Simulation summary

formula, space group, theory, formation enthalpy [eV/atom]
orthorhombic Rh3 Ru1, No. 65, vdW-DF2, 0.0
orthorhombic Cs1 Se3 Tb1 Zn1, No. 63, r²SCAN+rVV10, -1.7